| Crystal | Space group | Theory | Remark | Result |
|---|---|---|---|---|
| CsSn4Bi3 | P4/mmm | PET-MAD-S 1.6 (machine-learned potential) | doubtful: it relaxed to a cell whose proportions differ from the given one's by over 8% | unit cell volume 309.7 Å³; number of formula units Z 1 |
| TaReSi4 | F222 | hybrid DFT (HSE06) | - | unit cell volume (Z = 4) 323.3 Å³; volume per atom 13.47 Å³ |
| CuPt-ordered InGaP2 | R3m | DFT-PBE | - | unit cell volume (hexagonal axes) 285.6 Å³; number of formula units Z 3 |
| Nb4C2SeSTe2 | Cm | rVV10 | - | volume of the unit cell 373.5 Å³; number of formula units Z 2 |
| CoTa2O6 | P4_2/mnm | MACE-MPA-0 (machine-learned potential) | - | conventional cell volume (18 atoms) 212.8 Å³; volume per atom 11.82 Å³ |
| CoNiGeSi3 | R3m | DFT-PBEsol | - | conventional cell volume (hexagonal axes, Z = 3) 237.5 Å³; volume per atom 13.19 Å³ |
| SrZrO3 | Cmcm | r2SCAN+rVV10 | - | unit cell volume (40 atoms) 552.4 Å³ |
| SnSiGe2 | P3m1 | PET-OMat-S (machine-learned potential) | - | conventional cell volume 309.8 Å³; number of formula units Z 3 |
| Mg2NiRu3Sn2 | Pn-3m | DFT (r2SCAN) | - | unit-cell volume 243.7 Å³; number of atoms in the cell 16; volume per atom 15.23 Å³ |
| TiTaO4 | P2_1/c | DFT-PBEsol | - | volume of the conventional unit cell (24 atoms) 264.4 Å³ |
| AlCu2InO4 | P-3m1 | DFT-PBEsol | - | unit-cell volume (8 atoms) 94.09 Å³ |
| NaZrO3 | C2/m | DFT-PBEsol | - | unit cell volume 264.3 Å³; number of formula units Z 4 |
| α-cristobalite SiO2 | P4_12_12 | non-SCC DFTB (tight binding) | - | volume of the unit cell 162.3 Å³; number of formula units Z 4 |
| NbWMo | C2/m | DFT-PBEsol | - | volume of the unit cell 193.1 Å³; number of atoms in the cell 12; volume per atom 16.09 Å³ |
| TaRh2Ga | P4/mmm | DFT (r2SCAN) | - | cell volume 58.12 Å³; number of formula units Z 1 |
| FePt2Ni | P4/mmm | DFT-PBEsol | - | conventional cell volume (Z = 1) 52.78 Å³; volume per atom 13.19 Å³ |
| Mg2Pb2S3Se | R3m | hybrid DFT (HSE06) | - | unit cell volume (hexagonal axes, 24 atoms) 699.9 Å³ |
| Rb2KAu3Bi2 | R-3m | HSE12s | - | cell volume (hexagonal axes, Z = 3) 834.5 Å³ |
| As4SeS3Br4 | Cm | HSE06+D3 | - | volume of the conventional unit cell 663.6 Å³; number of formula units Z 2 |
| chalcopyrite ZnGeP2 | I-42d | DFT-PBE | - | volume of the conventional unit cell 328.0 Å³; number of formula units Z 4 |
| CaMn2O4 marokite | - | DFT (r2SCAN) | - | volume of the unit cell (28 atoms) 304.4 Å³ |
| Hf6IrGa2 | Cmcm | DFT (r2SCAN) | - | conventional cell volume (Z = 4) 716.8 Å³; volume per atom 19.91 Å³ |
| MgPdP | P-62m | DFT (r2SCAN) | - | cell volume V 140.1 Å³; number of formula units Z 3 |
| C13H16O3 | P2_1 | r2SCAN+rVV10 | - | cell volume (Z = 2) 542.1 Å³; volume per atom 8.470 Å³ |